Simulation summary

Within Stillinger-Weber (force field), Cd2SSe in Cm, #8 is found to have a conventional cell volume of 209.8 Å³ and a number of atoms in the cell of 8.